DFT results

Calculations on interstitial Cl in CdCON2H4Cl2 (P-1) (in equilibrium with the phases into which the crystal would decompose) with r²SCAN+rVV10 with HSE06 band edges yield a defect formation energy ΔHD,q (q = +1, EF = EV) of 1.25 eV, a defect formation energy ΔHD,q (q = 0, EF = EV) of 3.15 eV and a defect formation energy ΔHD,q (q = -1, EF = EV) of 4.86 eV.
With r²SCAN with HSE06 band edges, we obtain for Cr on Cu's site in AgCu2SbS4 (I-42m) (in the growth that favours it most) (remark: further charges may be stable) a defect formation energy ΔHD,q (q = 0, EF = EV) of 3.28 eV and a defect formation energy ΔHD,q (q = -1, EF = EV) of 3.30 eV.
Calculations on a Sr_Ba center in BaSrAg2Te2F2 (P4mm, tetragonal) (in the growth environment that most promotes this defect) with r²SCAN with HSE06 band edges (remark: Its formation energy is below zero at every Fermi level, so either the crystal takes up this defect in bulk, or a competing phase that would limit it isn't listed) yield a defect formation energy ΔHD,q (q = 0, EF = EV) of -0.17 eV, a defect formation energy ΔHD,q (q = -1, EF = EV) of 2.54 eV and a defect formation energy ΔHD,q (q = -2, EF = EV) of 4.86 eV.
With r²SCAN with HSE06 band edges, we obtain for a Va_O center in Ca2ZrTiSi2O10 (P-1, triclinic) (Wyckoff 2i, x = 0.27, y = 0.39, z = 0.11, growth conditions giving the defect its lowest formation energy) (remark: further charges may be stable) a defect formation energy ΔHD,q (q = +2, EF = EV) of -5.79 eV, a defect formation energy ΔHD,q (q = +1, EF = EV) of -2.00 eV and a defect formation energy ΔHD,q (q = 0, EF = EV) of 2.05 eV.
Calculations on a Ge_Si center in Zn2GeSiP4 (I-4, tetragonal) (in the growth environment that most promotes this defect) with r²SCAN with HSE06 band edges yield a defect formation energy ΔHD,q (q = 0, EF = EV) of 0.03 eV.
With r²SCAN+rVV10 with HSE06 band edges, we obtain for interstitial Pd in Ta2PdS6 (C2/m) (in the growth that favours it most) (remark: further charges may be stable) a defect formation energy ΔHD,q (q = +2, EF = EV) of -0.04 eV, a defect formation energy ΔHD,q (q = +1, EF = EV) of 0.20 eV and a defect formation energy ΔHD,q (q = 0, EF = EV) of 0.48 eV.
Calculations on a Mg_Cu center in CuCdGaS3 (Cm, monoclinic) (in the growth environment that most promotes this defect) with r²SCAN with HSE06 band edges yield a defect formation energy ΔHD,q (q = +1, EF = EV) of -0.58 eV and a defect formation energy ΔHD,q (q = 0, EF = EV) of 0.82 eV.
Calculations on F on Se's site in Cd2TeSe (P-4m2) (in the growth that favours it most) with r²SCAN+rVV10 with HSE06 band edges yield a defect formation energy ΔHD,q (q = +1, EF = EV) of 0.20 eV and a defect formation energy ΔHD,q (q = -1, EF = EV) of 2.67 eV.
With r²SCAN+rVV10 with HSE06 band edges, we obtain for a P_Si center in SnSiSe3 (P21/c, monoclinic) (in the growth environment that most promotes this defect) (remark: further charges may be stable) a defect formation energy ΔHD,q (q = +1, EF = EV) of 0.23 eV and a defect formation energy ΔHD,q (q = -1, EF = EV) of 2.05 eV.
With r²SCAN with HSE06 band edges, we obtain for Sm on Y's site in Y2ZnO4 (C2/m) (site 4i at 0.34 0 0.19, in the growth that favours it most) (remark: further charges may be stable) a defect formation energy ΔHD,q (q = 0, EF = EV) of 0.03 eV.
With r²SCAN with HSE06 band edges, we obtain for a Sn_Ge center in Sn3GeO8 (Immm, orthorhombic) (in the growth environment that most promotes this defect) (remark: Its formation energy is below zero at every Fermi level, so either the crystal takes up this defect in bulk, or a competing phase that would limit it isn't listed) a defect formation energy ΔHD,q (q = 0, EF = EV) of -0.24 eV.
Calculations on a Va_Mo center in 3R-MoSe2 (R3m, rhombohedral) (in the growth environment that most promotes this defect) with r²SCAN+rVV10 with HSE06 band edges yield a defect formation energy ΔHD,q (q = -4, EF = EV) of 7.76 eV.
With r²SCAN with HSE06 band edges, we obtain for a Va_Ca center in CaZr(SO4)3 (R3c, rhombohedral) (in the growth environment that most promotes this defect) a defect formation energy ΔHD,q (q = +2, EF = EV) of 2.98 eV, a defect formation energy ΔHD,q (q = 0, EF = EV) of 4.44 eV, a defect formation energy ΔHD,q (q = -1, EF = EV) of 4.99 eV and a defect formation energy ΔHD,q (q = -2, EF = EV) of 7.80 eV.
With r²SCAN with HSE06 band edges, we obtain for a S_O center in SrTe3O8 (P42/m, tetragonal) (Wyckoff site 8k, x = 0.19, y = 0.59, z = 0.19, growth conditions minimizing the defect formation energy) (remark: further charges may be stable) a defect formation energy ΔHD,q (q = +2, EF = EV) of 2.98 eV, a defect formation energy ΔHD,q (q = +1, EF = EV) of 3.97 eV and a defect formation energy ΔHD,q (q = 0, EF = EV) of 4.94 eV.
With r²SCAN with HSE06 band edges, we obtain for a Zr_La center in LaAgOTe (P4/nmm, tetragonal) (in the growth environment that most promotes this defect) a defect formation energy ΔHD,q (q = +1, EF = EV) of 0.29 eV and a defect formation energy ΔHD,q (q = -1, EF = EV) of 3.74 eV.
With r²SCAN with HSE06 band edges, we obtain for a P_As center in orthorhombic ZnAs (in the growth environment that most promotes this defect) a defect formation energy ΔHD,q (q = 0, EF = EV) of 0.15 eV.
Calculations on a S_i center in Zn3Se2S (Cc, monoclinic) (in the growth environment that most promotes this defect) with r²SCAN with HSE06 band edges (remark: further charges may be stable) yield a defect formation energy ΔHD,q (q = 0, EF = EV) of 2.47 eV and a defect formation energy ΔHD,q (q = -2, EF = EV) of 7.80 eV.
Calculations on a Va_Cd center in Cd4Te3Se (Pmm2, orthorhombic) (Wyckoff position 1a at (0, 0, 0), chemical potentials most favourable to the defect) with r²SCAN+rVV10 with HSE06 band edges (remark: further charges may be stable) yield a defect formation energy ΔHD,q (q = +3, EF = EV) of 1.71 eV, a defect formation energy ΔHD,q (q = +2, EF = EV) of 1.49 eV, a defect formation energy ΔHD,q (q = 0, EF = EV) of 1.73 eV, a defect formation energy ΔHD,q (q = -1, EF = EV) of 2.06 eV and a defect formation energy ΔHD,q (q = -2, EF = EV) of 2.71 eV.
With r²SCAN with HSE06 band edges, we obtain for Bi on In's site in AgBi2InS5 (Cmc21) (in the growth that favours it most) (remark: further charges may be stable) a defect formation energy ΔHD,q (q = 0, EF = EV) of -0.10 eV.
With r²SCAN+rVV10 with HSE06 band edges, we obtain for a Te_S center in Ag2HgSnTe3S (Cm, monoclinic) (in the growth environment that most promotes this defect) (remark: Its formation energy is below zero at every Fermi level, so either the crystal takes up this defect in bulk, or a competing phase that would limit it isn't listed) a defect formation energy ΔHD,q (q = 0, EF = EV) of -0.11 eV.
With r²SCAN+rVV10 with HSE06 band edges, we obtain for Br on S's site in Ba3ThSe5S2 (Imm2) (in the growth that favours it most) a defect formation energy ΔHD,q (q = +1, EF = EV) of 0.13 eV, a defect formation energy ΔHD,q (q = 0, EF = EV) of 0.95 eV and a defect formation energy ΔHD,q (q = -1, EF = EV) of 1.82 eV.
With r²SCAN with HSE06 band edges, we obtain for Al on Sn's site in SrSnV2O8 (C2/c) (in the growth that favours it most) a defect formation energy ΔHD,q (q = -1, EF = EV) of 3.10 eV.
With r²SCAN with HSE06 band edges, we obtain for an As_Si center in Cd3SiO5 (P4/nmm, tetragonal) (in the growth environment that most promotes this defect) a defect formation energy ΔHD,q (q = +1, EF = EV) of -2.02 eV.
With r²SCAN+rVV10 with HSE06 band edges, we obtain for a Si_Al center in In3AlSb4 (P-43m, cubic) (in the growth environment that most promotes this defect) a defect formation energy ΔHD,q (q = +1, EF = EV) of 0.31 eV, a defect formation energy ΔHD,q (q = 0, EF = EV) of 1.15 eV and a defect formation energy ΔHD,q (q = -1, EF = EV) of 2.71 eV.
Calculations on Si vacancy in Ca4Si2O7F2 (P21/c) (site 4e at 0.23 0.19 0.63, in the growth that favours it most) with r²SCAN with HSE06 band edges yield a defect formation energy ΔHD,q (q = +3, EF = EV) of 1.45 eV, a defect formation energy ΔHD,q (q = +2, EF = EV) of 1.69 eV, a defect formation energy ΔHD,q (q = +1, EF = EV) of 2.67 eV, a defect formation energy ΔHD,q (q = 0, EF = EV) of 4.75 eV, a defect formation energy ΔHD,q (q = -1, EF = EV) of 8.24 eV and a defect formation energy ΔHD,q (q = -2, EF = EV) of 11.32 eV.
With r²SCAN with HSE06 band edges, we obtain for Ba vacancy in Ba2CaWO6 (I4/m) (in the growth that favours it most) (remark: further charges may be stable) a defect formation energy ΔHD,q (q = +4, EF = EV) of 2.28 eV, a defect formation energy ΔHD,q (q = 0, EF = EV) of 3.59 eV, a defect formation energy ΔHD,q (q = -1, EF = EV) of 4.22 eV and a defect formation energy ΔHD,q (q = -2, EF = EV) of 5.43 eV.
Calculations on Ga on In's site in BiIn2GaS6 (P21/m) (site 2e at 0.24 0.25 0.78, in the growth that favours it most) with r²SCAN+rVV10 with HSE06 band edges yield a defect formation energy ΔHD,q (q = +2, EF = EV) of 0.75 eV, a defect formation energy ΔHD,q (q = +1, EF = EV) of 0.29 eV, a defect formation energy ΔHD,q (q = 0, EF = EV) of 0.39 eV and a defect formation energy ΔHD,q (q = -1, EF = EV) of 3.02 eV.
With r²SCAN with HSE06 band edges, we obtain for a P_Si center in CaMgSi (Pnma, orthorhombic) (in the growth environment that most promotes this defect) a defect formation energy ΔHD,q (q = +1, EF = EV) of 0.17 eV and a defect formation energy ΔHD,q (q = 0, EF = EV) of 0.45 eV.
With r²SCAN+rVV10 with HSE06 band edges, we obtain for a H_i center in CsK2Sb (Fm-3m, cubic) (in the growth environment that most promotes this defect) (remark: further charges may be stable) a defect formation energy ΔHD,q (q = +1, EF = EV) of 0.49 eV, a defect formation energy ΔHD,q (q = 0, EF = EV) of 1.77 eV and a defect formation energy ΔHD,q (q = -1, EF = EV) of 2.96 eV.
Calculations on a H_i center in ZrMo2O8 (C2/m, monoclinic) (in the growth environment that most promotes this defect) with r²SCAN+rVV10 with HSE06 band edges (remark: further charges may be stable) yield a defect formation energy ΔHD,q (q = +1, EF = EV) of -2.48 eV and a defect formation energy ΔHD,q (q = 0, EF = EV) of 0.65 eV.
Calculations on a Va_Zn center in HgZn3Se4 (Pmn21, orthorhombic) (Wyckoff position 2a at (0, 0.83, 0.49), chemical potentials most favourable to the defect) with r²SCAN+rVV10 with HSE06 band edges yield a defect formation energy ΔHD,q (q = +4, EF = EV) of 2.37 eV, a defect formation energy ΔHD,q (q = +3, EF = EV) of 1.87 eV, a defect formation energy ΔHD,q (q = +2, EF = EV) of 1.49 eV, a defect formation energy ΔHD,q (q = +1, EF = EV) of 2.18 eV, a defect formation energy ΔHD,q (q = 0, EF = EV) of 1.57 eV and a defect formation energy ΔHD,q (q = -1, EF = EV) of 2.38 eV.
Calculations on N vacancy in Li3BN2 (P21/c) (site 4e at 0.49 0.2 0.13, in the growth that favours it most) with r²SCAN with HSE06 band edges (remark: further charges may be stable) yield a defect formation energy ΔHD,q (q = +1, EF = EV) of -1.63 eV, a defect formation energy ΔHD,q (q = 0, EF = EV) of 1.89 eV, a defect formation energy ΔHD,q (q = -1, EF = EV) of 6.12 eV, a defect formation energy ΔHD,q (q = -2, EF = EV) of 10.81 eV and a defect formation energy ΔHD,q (q = -3, EF = EV) of 16.22 eV.